Simulation summary

## orthorhombic OSn [Pmn2$_{1}$, No. 31]
r2SCAN+rVV10 results
unit cell volume: 76.03 Å³
number of formula units Z: 2

## monoclinic CsI$_{5}$Zn$_{2}$ [C2, No. 5]
AM05 results
unit-cell volume (Z = 2): 721.2 Å³

## rhombohedral Ag$_{3}$Cl$_{8}$Ru [R$\bar{3}$m, No. 166]
r2SCAN+rVV10 results
conventional cell volume (hexagonal axes): 845.3 Å³
number of formula units Z: 3

## tetragonal PdPt$_{5}$ [P4/mmm, No. 123]
PBEsol results
volume of the conventional unit cell (Z = 1): 89.59 Å³

## rhombohedral As$_{3}$BiCu$_{3}$La$_{3}$ [R3c, No. 161]
r2SCAN results
unit cell volume (hexagonal axes, 60 atoms): 1334 Å³

## trigonal B$_{2}$GaP$_{2}$Sb [P3m1, No. 156]
BEEF-vdW results
conventional cell volume (Z = 1): 102.3 Å³

## rhombohedral Al$_{4}$InP$_{3}$Sb$_{2}$ [R3m, No. 160]
r2SCAN results
volume of the unit cell (hexagonal axes): 747.8 Å³
number of formula units Z: 3

## tetragonal CrHf$_{2}$In [P4/mmm, No. 123]
PBEsol results
unit cell volume: 74.11 Å³
number of atoms in the cell: 4
volume per atom: 18.53 Å³

## orthorhombic Bi$_{2}$MgPb$_{2}$ [Cmc2$_{1}$, No. 36]
r2SCAN+rVV10 results
cell volume V (Z = 4): 638.0 Å³

## macedonite (O$_{3}$PbTi)
PBEsol results
conventional cell volume: 62.93 Å³
number of atoms in the cell: 5

## orthorhombic AuBiCs$_{2}$ [Cmcm, No. 63]
r2SCAN+rVV10 results
volume of the unit cell (Z = 4): 679.0 Å³

## tetragonal LiO$_{2}$Sc [I$\bar{4}$2d, No. 122]
PBEsol results
volume of the conventional unit cell (16 atoms): 196.0 Å³

## trigonal Ag$_{3}$Cd$_{2}$In$_{13}$Ni$_{6}$ [P3m1, No. 156]
r2SCAN results
unit cell volume (24 atoms): 470.4 Å³
volume per atom: 19.60 Å³

## cubic BaTe [Pm$\bar{3}$m, No. 221]
HSEsol results
unit cell volume: 72.66 Å³
number of formula units Z: 1
volume per atom: 36.33 Å³

## WSSe [R3m]
rev-vdW-DF2 results
unit-cell volume (hexagonal axes): 172.7 Å³
number of formula units Z: 3
volume per atom: 19.19 Å³

## zinc-blende ZnS [F-43m]
SevenNet-0+D3(BJ) (machine-learned potential) results
unit cell volume: 156.1 Å³
number of formula units Z: 4

## Cs3Bi [P63/mmc]
PET-MAD-S 1.6 (machine-learned potential) results
unit cell volume (8 atoms): 472.9 Å³
volume per atom: 59.11 Å³

## cubic Li$_{2}$PtSn [F$\bar{4}$3m, No. 216]
r2SCAN+rVV10 results
volume of the unit cell: 248.0 Å³
number of formula units Z: 4
volume per atom: 15.50 Å³

## WMo2 [I4/mmm]
EAM (force field) results
unit cell volume: 94.80 Å³
number of formula units Z: 2

## tetragonal CaPbSSe [P4mm, No. 99]
PBEsol results
conventional cell volume (8 atoms): 205.3 Å³

## tetragonal Fe$_{2}$O$_{4}$Ti [I4$_{1}$/a, No. 88]
r2SCAN+U results
cell volume V (28 atoms): 311.9 Å³

## NaCl-type TeY
revPBE results
unit cell volume: 238.2 Å³
number of atoms in the cell: 8

## trigonal Al$_{2}$CoCu$_{3}$Hf$_{2}$ [P3m1, No. 156]
r2SCAN+rVV10 results
cell volume V: 116.9 Å³
number of formula units Z: 1
volume per atom: 14.61 Å³

## BaSrIn2P2 [P-3m1]
PBEsol results
volume of the unit cell: 170.3 Å³
number of formula units Z: 1
volume per atom: 28.39 Å³